Formula  Symmetry  Method  Result
YAuSi2  Cmcm, no. 63  r2SCAN meta-GGA  E_above_hull 107 meV/atom; cohesive energy of the solid 4.81 eV/atom; density of states at the Fermi level 0.26 per eV per atom; bare Sommerfeld coefficient 2.40 mJ/(mol K²); density 7.57 g/cm^3; formation enthalpy with spin-orbit coupling -0.600 eV/atom
Ba4AsSe3  Pm-3m, no. 221  r²SCAN+rVV10  E_above_hull 100 meV/atom; cohesive energy of the solid 4.53 eV/atom; density of states at the Fermi level 0.29 per eV per atom; bare Sommerfeld coefficient 5.44 mJ/(mol K²); density 4.93 g/cm^3
A-site-ordered perovskite BiCu3Mn4O12  -  r²SCAN+U  E_above_hull 23 meV/atom; density of states at the Fermi level 0.16 per eV per atom; bare Sommerfeld coefficient 7.8 mJ/(mol K²); density 6.93 g/cm^3; formation enthalpy with spin-orbit coupling -1.480 eV/atom
MnCo7  Fm-3m, no. 225  r2SCAN meta-GGA  E_above_hull 58 meV/atom; cohesive energy of the solid 4.54 eV/atom; density of states at the Fermi level 0.69 per eV per atom; bare Sommerfeld coefficient 13.12 mJ/(mol K²); density 8.70 g/cm^3
MgIr2Si  Fm-3m, no. 225  r2SCAN meta-GGA  E_above_hull 69 meV/atom; cohesive energy of the solid 5.75 eV/atom; density of states at the Fermi level 0.20 per eV per atom; bare Sommerfeld coefficient 1.92 mJ/(mol K²); density 13.58 g/cm^3; formation enthalpy with spin-orbit coupling -0.562 eV/atom
SrLaAuZn  P4mm, no. 99  r2SCAN meta-GGA  E_above_hull 57 meV/atom; cohesive energy of the solid 3.19 eV/atom; density of states at the Fermi level 0.63 per eV per atom; bare Sommerfeld coefficient 5.88 mJ/(mol K²); density 7.31 g/cm^3; formation enthalpy with spin-orbit coupling -0.547 eV/atom
Ca2Pt3Si5  Ibam, no. 72  r2SCAN meta-GGA  E_above_hull 0.0 meV/atom; cohesive energy of the solid 5.34 eV/atom; density of states at the Fermi level 0.27 per eV per atom; bare Sommerfeld coefficient 6.4 mJ/(mol K²); density 7.78 g/cm^3; formation enthalpy with spin-orbit coupling -0.874 eV/atom
CaCoIr  Imma, no. 74  r2SCAN meta-GGA  E_above_hull 37 meV/atom; cohesive energy of the solid 4.91 eV/atom; density of states at the Fermi level 0.57 per eV per atom; bare Sommerfeld coefficient 4.02 mJ/(mol K²); density 9.54 g/cm^3; formation enthalpy with spin-orbit coupling -0.270 eV/atom
HfTaNbIr  F-43m  r2SCAN meta-GGA  E_above_hull 90 meV/atom; cohesive energy of the solid 7.45 eV/atom; density of states at the Fermi level 0.86 per eV per atom; bare Sommerfeld coefficient 8.12 mJ/(mol K²); density 15.51 g/cm^3; formation enthalpy with spin-orbit coupling -0.497 eV/atom
Sr2Pd4Sn3Ge  P-4m2, no. 115  r2SCAN meta-GGA  E_above_hull 30 meV/atom; cohesive energy of the solid 4.08 eV/atom; density of states at the Fermi level 0.49 per eV per atom; bare Sommerfeld coefficient 11.6 mJ/(mol K²); density 7.59 g/cm^3; formation enthalpy with spin-orbit coupling -0.709 eV/atom
Ag12Ga6Al  R-3, no. 148  r2SCAN meta-GGA  E_above_hull 53 meV/atom; cohesive energy of the solid 2.87 eV/atom; density of states at the Fermi level 0.26 per eV per atom; bare Sommerfeld coefficient 11.8 mJ/(mol K²); density 9.00 g/cm^3
La3ScIn4  P4/mmm  r2SCAN meta-GGA  E_above_hull 29 meV/atom; cohesive energy of the solid 3.78 eV/atom; density of states at the Fermi level 0.56 per eV per atom; bare Sommerfeld coefficient 10.56 mJ/(mol K²); density 6.68 g/cm^3
ZrIr4Ga3  P4/mmm  r2SCAN meta-GGA  E_above_hull 43 meV/atom; cohesive energy of the solid 5.98 eV/atom; density of states at the Fermi level 0.29 per eV per atom; bare Sommerfeld coefficient 5.52 mJ/(mol K²); density 14.98 g/cm^3; formation enthalpy with spin-orbit coupling -0.616 eV/atom
HgGeS  Pmmn, no. 59  r²SCAN+rVV10  E_above_hull 83 meV/atom; cohesive energy of the solid 2.74 eV/atom; density of states at the Fermi level 0.05 per eV per atom; bare Sommerfeld coefficient 0.36 mJ/(mol K²); density 7.11 g/cm^3; formation enthalpy with spin-orbit coupling -0.101 eV/atom
Mn2Pt9Sn  P4/mmm, no. 123  r2SCAN meta-GGA  E_above_hull 10 meV/atom; cohesive energy of the solid 5.53 eV/atom; density of states at the Fermi level 0.70 per eV per atom; bare Sommerfeld coefficient 19.7 mJ/(mol K²); density 17.81 g/cm^3; formation enthalpy with spin-orbit coupling -0.436 eV/atom
BaCa4Zn2  Cmmm, no. 65  r2SCAN meta-GGA  E_above_hull 81 meV/atom; cohesive energy of the solid 1.97 eV/atom; density of states at the Fermi level 0.93 per eV per atom; bare Sommerfeld coefficient 15.33 mJ/(mol K²); density 2.84 g/cm^3